Computed values

r2SCAN+rVV10 predicts that intermetallic Ni3PdIn4 in Im-3m, no. 229 has a unit-cell volume (16 atoms) of 249.1 Å³.
MACE-MPA-0 (machine-learned potential) gives K2SeSO8 in P1, no. 1 a volume of the unit cell (12 atoms) of 211.3 Å³.